Cd₆Pb₂S₇Se (space group P3m1, trigonal) by PBEsol => unit cell volume 437.8 Å³, number of formula units Z 1